Hf₈N₅ [#115] by r²SCAN → enthalpy of formation -1.48 eV per atom
La2Sc2CSb2 [I4/mmm] by r²SCAN → enthalpy of formation -1.15 eV per atom
TlZn2I5 [C2] by AM05 → enthalpy of formation -0.64 eV per atom
CsNaBi₂Ti₄O₁₂ [#38] by r²SCAN → enthalpy of formation -2.63 eV per atom
CdBeSSe [#8] by GGA-PBEsol → enthalpy of formation -0.66 eV per atom
NaLiPdF₆ [#149] by r²SCAN → enthalpy of formation -2.28 eV per atom
CaFeP₂O₇ [#2] by r²SCAN+U → enthalpy of formation -2.67 eV per atom
Li₅H₄F [#12] by LDA (remark: doubtful: it includes the strain energy of another functional's geometry) → enthalpy of formation -1.14 eV per atom
ThRh₂Au [#123] by r²SCAN → enthalpy of formation -0.81 eV per atom
La₂Cu₂In [#127] by r²SCAN → enthalpy of formation -0.37 eV per atom
Ba₂NiRuGa₆ [#166] by r²SCAN → enthalpy of formation -0.47 eV per atom
Zn₂MoSiN₄ [#160] by r²SCAN → enthalpy of formation -0.50 eV per atom